Calculated properties

LaTcSi in P4/nmm | DFT (PBEsol) | cell volume (6 atoms): 127.4 Å³
Al4PAs3 in Pmm2 | MACE-MPA-0 (machine-learned potential) | cell volume: 181.3 Å³ | number of formula units Z: 1 | volume per atom: 22.66 Å³
Hf3NbCu4 in P4/mmm | DFT (r2SCAN) (remark: doubtful) | cell volume: 129.5 Å³ | number of atoms in the cell: 8
BaSrHfZrO6 in Pmmm | MACE-MPA-0 (machine-learned potential) | cell volume: 148.1 Å³ | number of formula units Z: 1
Cs2MgI4 in I4/mmm | DFT (r2SCAN) | cell volume (14 atoms): 654.1 Å³ | volume per atom: 46.72 Å³
AgScIrPt in F-43m | DFT (LDA) | cell volume (Z = 4): 249.8 Å³ | volume per atom: 15.61 Å³
WTi3S4Se4 in R3m | DFT (PBEsol) | cell volume (hexagonal axes): 698.2 Å³ | number of atoms in the cell: 36
BaPt5 in P6/mmm | CHGNet 0.3.0 (machine-learned potential) | cell volume: 121.3 Å³ | number of atoms in the cell: 6 | volume per atom: 20.22 Å³
KLi2Hg3 in P6/mmm | DFT (r2SCAN) | cell volume: 149.3 Å³ | number of formula units Z: 1
AgHg2O2(NO3) in Pnma | r2SCAN+D4 | cell volume: 514.1 Å³ | number of formula units Z: 4 | volume per atom: 14.28 Å³
KScHf2O6 in Amm2 | MACE-MPA-0 (machine-learned potential) | cell volume (Z = 2): 281.3 Å³ | volume per atom: 14.07 Å³
CrFeB8 in P2/m | SOGGA | cell volume (Z = 1): 71.03 Å³
Cu4OS in P-43m | PBE+U | cell volume (6 atoms): 102.2 Å³
Cu6MnWSe8 in F-43m | r2SCAN+rVV10 | cell volume: 1356 Å³ | number of formula units Z: 4 | volume per atom: 21.19 Å³
InAlO3 in R-3c | MACE-MPA-0 (machine-learned potential) | cell volume (hexagonal axes): 307.6 Å³ | number of atoms in the cell: 30 | volume per atom: 10.25 Å³
Cd2Si2AsP3 in C2 | r2SCAN+rVV10 | cell volume: 346.1 Å³ | number of formula units Z: 2
LiCa4Sc3 in Cmmm | DFT (r2SCAN) | cell volume (16 atoms): 512.8 Å³
Mo5W4Al in P4/mmm | EAM (force field) | cell volume: 159.9 Å³ | number of formula units Z: 1
Ta2WMoO11 in R3m | optB88-vdW | cell volume (hexagonal axes, Z = 3): 695.0 Å³ | volume per atom: 15.44 Å³
NiPt in R-3m | DFT (PBEsol) | cell volume (hexagonal axes, Z = 3): 78.01 Å³
Cr2MnIrN in Pmm2 | DFT (r2SCAN) | cell volume: 60.05 Å³ | number of formula units Z: 1
KSnPS4 in P21/c | DFT (r2SCAN) | cell volume: 751.8 Å³ | number of formula units Z: 4
Rb2CuHgBr6 in P-1 | r2SCAN+rVV10 | cell volume: 608.4 Å³ | number of formula units Z: 2
C10H12O4N2 in P-1 | r2SCAN+rVV10 | cell volume (28 atoms): 236.9 Å³
Zn4SnSe5 in I4/mmm | DFT (r2SCAN) | cell volume: 410.1 Å³ | number of atoms in the cell: 20
RbAlP in C2/m | DFT (r2SCAN) | cell volume: 310.6 Å³ | number of formula units Z: 4
YNbO4 in P21 | DFT (PBEsol) | cell volume: 141.0 Å³ | number of formula units Z: 2 | volume per atom: 11.75 Å³
Ta7Ru5 in P-3m1 | DFT (r2SCAN) | cell volume: 192.1 Å³ | number of atoms in the cell: 12
Fe2PtAu3Ir2 in Pmmm | MACE-MPA-0 (machine-learned potential) | cell volume (Z = 1): 123.2 Å³
C8H4Cr2Se8P2 in Cmce | LDA+U | cell volume: 1829 Å³ | number of atoms in the cell: 96
quartz-type germanium dioxide | WC | cell volume: 119.3 Å³ | number of atoms in the cell: 9
ScNb4Ru5 in P4/mmm | DFT (r2SCAN) | cell volume (Z = 1): 159.0 Å³ | volume per atom: 15.90 Å³